We ran r²SCAN+rVV10 on tetragonal Au1 Gd1 Te2 (P-421m, tetragonal) (remark: the magnetic order is undecided) and found that its total magnetic moment is 0.00 μB/formula unit. We ran HSE06 hybrid DFT on hexagonal Hf1 Mo1 N2 (P63/mmc, hexagonal) and found that its total magnetic moment is 1.0 μB/formula unit. When Zr2GeSeS4 (P21/m) is calculated with HSE06 hybrid DFT, the total magnetic moment is 0.00 μB/formula unit. We ran r2SCAN meta-GGA on Sr6Cr5O15 (C2) (remark: another spin order may be lower) and found that its total magnetic moment is 12.01 μB/formula unit. When ZnTa2O6 (P312) is calculated with r²SCAN+rVV10, the total magnetic moment is 0.00 μB/formula unit. When cubic Au1 Ga12 Y4 (Im-3m, cubic) is calculated with r2SCAN meta-GGA, the total magnetic moment is 0.00 μB/formula unit. When orthorhombic Ca3 Ge1 O6 (Cmc21, orthorhombic) is calculated with r²SCAN+rVV10, the total magnetic moment is 0.00 μB/formula unit. We ran rev-vdW-DF2 on SrO3 (Aea2) and found that its total magnetic moment is 0.00 μB/formula unit. When rhombohedral Ge1 Sb1 Si1 (R-3m, rhombohedral) is calculated with r²SCAN+D4, the total magnetic moment is 0.00 μB/formula unit. When rhombohedral Sb1 Si1 Te3 (R-3, rhombohedral) is calculated with DFT (PBEsol), the total magnetic moment is 0.00 μB/formula unit. When orthorhombic Cr1 Ge2 La1 (Cmcm, orthorhombic) is calculated with WC (remark: another spin order may be lower), the total magnetic moment is 3.43 μB/formula unit. We ran r2SCAN meta-GGA on NaCu3TiSe4 (P-43m) and found that its total magnetic moment is 0.00 μB/formula unit. We ran r2SCAN meta-GGA on trigonal Al3 Cu6 Zn1 (P3m1, trigonal) and found that its total magnetic moment is 0.00 μB/formula unit. When monoclinic Co1 Pt3 (C2/m, monoclinic) is calculated with PBEsol+SOC, the total magnetic moment is 2.70 μB/formula unit. When Sr3O2(SO4) (C2/m) is calculated with r2SCAN meta-GGA, the total magnetic moment is 0.00 μB/formula unit. We ran r2SCAN meta-GGA on Ni2RhAu (P4/mmm) and found that its total magnetic moment is 2.6 μB/formula unit.